First-principles data

Sc2ZrN3 (Immm) by SevenNet-l3i5 (machine-learned potential) → conventional cell volume (Z = 2) 141.3 Å³
O$_{3}$ScY (R$\bar{3}$c) by WC → volume of the unit cell (hexagonal axes) 368.7 Å³, number of formula units Z 6, volume per atom 12.29 Å³